Calculated properties

Compound; Functional; Work of interfacial separation [J/m²]; Closest atomic contact across the interface [Å]
hexagonal MoTe2(0001) with a rhombohedral Ge4As2Te7(0001) overlayer; r²SCAN+rVV10; 0.28; 3.85